First-principles data

Task: estimate the DFT-LDA result for MgAg2SiS4 (space group I-4).
Answer: cell volume V 327.2 Å³ and number of formula units Z 2

Q: What does r²SCAN+rVV10 give for monoclinic B4ON3F (space group Cm, No. 8)?
A: The cell volume V is 172.6 Å³, the number of atoms in the cell is 18 and the volume per atom is 9.590 Å³.

Q: What does GGA-PBEsol give for monoclinic Sr3In2As4 (space group C2/m, No. 12)?
A: The cell volume V (18 atoms) is 530.5 Å³ and the volume per atom is 29.47 Å³.

Q: What does SevenNet-l3i5 (machine-learned potential) give for HgZnTe2 (space group P3m1)?
A: The cell volume V is 662.1 Å³ and the number of atoms in the cell is 20.